LaCu2O4 in I41/a, (211) surface, ending in Cu over O, from the bulk band edges by DFT-r2SCAN -> surface ionization potential 4.8 eV
Al2AsCuSe2 in I-4m2 by DFT-r2SCAN -> non-SOC r2SCAN band gap 1.15 eV